First-principles data

DFT-r2SCAN gives interstitial antimony (Sb_i) diffusion in corundum aluminium oxide (charge state -1) (remark: In r2SCAN a form with the displaced host atom further from the guest, or the host further rearranged, lies up to 0.2 eV below the lowest compact form; this method missed its lab check) a 3D migration barrier of 1.07 eV.

RPA+ on HSE06's orbitals gives interstitial titanium (Ti_i) diffusion in bixbyite yttrium(III) oxide (charge state +4) (remark: r2SCAN's barrier changed by -0.51 eV from the smaller supercell to the larger, so it may not be converged in the cell's size; r2SCAN's value in the smaller cell, where this and the later corrections are taken, differs from the larger cell's by 0.52 eV; this method missed its lab check) a 3D migration barrier of 1.86 eV.

r²SCAN on a learned potential's paths gives interstitial sulfur (S_i) diffusion in ε-indium sulphide (path: the easiest) a diffusion energy barrier of 0.39 eV.

RPA+ on HSE06's orbitals predicts that interstitial silicon (Si_i) diffusion in bulk 2H-tungsten(IV) selenide (charge state 0) (remark: The program warned of gap_may_close; this method missed its lab check) has a (0 0 1) in-plane migration barrier of 0.96 eV.

RPA+ on HSE06's orbitals predicts that Al migration by the vacancy mechanism in CdTe (zinc-blende, on Cd's site, paired with a vacancy of Cd, charge -1) (remark: this method missed its lab check) has a 3D migration barrier of 1.75 eV.

r²SCAN on a learned potential's paths predicts that interstitial magnesium (Mg_i) diffusion in pseudobrookite magnesium dititanate (ion charge: 2, path: the easiest) has a diffusion energy barrier of 0.96 eV.

DFT-r2SCAN predicts that gallium-vacancy-assisted migration of gallium-site hafnium in β-gallia (space group No. 12) (charge state -2) (remark: r2SCAN's barrier changed by -0.35 eV from the smaller supercell to the larger, so it may not be converged in the cell's size) has a migration energy along [0 1 0] of 2.43 eV, a highest saddle-point energy for solute jumps of 2.43 eV, a (0 0 1) in-plane migration barrier (upper bound) of 3.25 eV and an upper-bound estimate of the three-dimensional migration energy barrier of 3.85 eV.

DFT-HSE06 gives interstitial cobalt (Co_i) diffusion in wurtzite aluminium nitride (space group No. 186) (charge state 0, unpaired electrons: 1) (remark: The lowest form's or the saddle's largest moves, in the smaller cell and then in HSE06, add up to over 0.8 Å, so HSE06's value is less sure) an energy barrier for migration within the (0 0 1) plane of 0.76 eV.

DFT-r2SCAN predicts that C migration by the vacancy mechanism in TiO2 (space group I41/amd) (anatase, on O's site, paired with a vacancy of O, charge 0) has a migration energy along [0 1 0] of 1.99 eV, a highest saddle-point energy for solute jumps of 1.11 eV and an upper-bound estimate of the three-dimensional migration energy barrier of 2.06 eV.

RPA+ on r²SCAN's orbitals predicts that interstitial oxygen (O_i) diffusion in zinc-blende boron monoarsenide (charge state 0) (remark: this method missed its lab check) has a 3D migration barrier of 2.40 eV.

RPA+ on r²SCAN's orbitals predicts that Ni migration by the interstitial mechanism in MgO (rock-salt, charge +2, unpaired electrons: 2) (remark: this method missed its lab check) has a 3D migration barrier of 0.36 eV.

HSE06 on a learned potential's paths gives palladium vacancy (V_Pd) diffusion in palladium thiophosphate (Pd3P2S8) (space group No. 164) (ion charge: 2, path: the easiest) a diffusion energy barrier of 1.54 eV.

RPA+ on HSE06's orbitals gives interstitial carbon (C_i) diffusion in bixbyite indium sesquioxide (charge state +4) (remark: this method missed its lab check) a 3D migration barrier of 1.81 eV.

DFT-r2SCAN gives nitrogen-vacancy-assisted migration of nitrogen-site arsenic in wurtzite gallium(III) nitride (charge state +1) (remark: this method missed its lab check) a 3D migration barrier of 4.38 eV.

DFT-r2SCAN predicts that interstitial carbon (C_i) diffusion in ordered ferroelectric hafnium zirconate (space group No. 7) (charge state +4) has a migration energy along [1 0 0] of 0.98 eV, a (0 1 0) in-plane migration barrier (upper bound) of 1.65 eV and an upper-bound estimate of the three-dimensional migration energy barrier of 2.40 eV.

DFT-HSE06 gives interstitial nitrogen (N_i) diffusion in wurtzite zinc(II) oxide (charge state +1, unpaired electrons: 2) (remark: this method missed its lab check) a 3D migration barrier of 3.21 eV.

DFT-r2SCAN gives C migration by the interstitial mechanism in ZrSiO4 (zircon-type, charge -2) (remark: this method missed its lab check) a migration energy along the [1 0 0] direction of 1.57 eV.

CCSD(T) embedded in RPA+ predicts that N migration by the interstitial mechanism in ZnS (zinc-blende, charge -1) (remark: this method missed its lab check) has a 3D migration barrier of 1.55 eV.

DFT-r2SCAN predicts that oxygen-vacancy-assisted migration of oxygen-site fluorine in α-quartz germanium oxide (space group No. 152) (charge state +1) has a 3D migration barrier of 3.37 eV and a highest saddle-point energy for solute jumps of 2.40 eV.

r²SCAN on a learned potential's paths gives interstitial aluminum (Al_i) diffusion in Al4HfC4 (space group No. 164) (path: the easiest) a diffusion energy barrier of 1.28 eV.